1. Hg2TeSe [P-4m2, tetragonal]: r2SCAN cell volume V 129.9 Å³, number of formula units Z 1